Q: What does DFT (r2SCAN) give for CaInAl (Pnma, orthorhombic)?
A: The mean interband ε2 from 800 to 2500 nm is 28.

Task: estimate the DFT (r2SCAN) result for VW2B4 (Immm, orthorhombic).
Answer: mean interband ε2 from 800 to 2500 nm 64

Task: estimate the r2SCAN+rVV10 result for RhRuTe6 (P-1, triclinic).
Answer: mean interband ε2 from 800 to 2500 nm 24

Task: estimate the DFT (r2SCAN) result for PtCu4Au5 (P4/mmm).
Answer: mean interband ε2 from 800 to 2500 nm 20

Q: What does DFT (r2SCAN) give for TaNb2Rh (Ama2, orthorhombic)?
A: The mean interband ε2 from 800 to 2500 nm is 65.

Q: What does DFT (r2SCAN) give for Cu5Au2Zn (I4/mmm, tetragonal)?
A: The mean interband ε2 from 800 to 2500 nm is 21.

Task: estimate the DFT (r2SCAN) result for Pd14AgBi (P4/mmm, tetragonal).
Answer: mean interband ε2 from 800 to 2500 nm 60

Task: estimate the DFT (r2SCAN) result for SrRh6Sb4 (P-6m2).
Answer: mean interband ε2 from 800 to 2500 nm 26

Task: estimate the DFT (r2SCAN) result for Y2NbPt4Ge3 (P-4m2, tetragonal).
Answer: mean interband ε2 from 800 to 2500 nm 24

Task: estimate the DFT (r2SCAN) result for MgCu4P3 (P4/mmm, tetragonal).
Answer: mean interband ε2 from 800 to 2500 nm 13

Q: What does DFT (r2SCAN) give for ScHf5Ir6 (Immm, orthorhombic)?
A: The mean interband ε2 from 800 to 2500 nm is 30.

Task: estimate the DFT (r2SCAN) result for Sr2Pd5Sb2 (P4/mmm).
Answer: mean interband ε2 from 800 to 2500 nm 17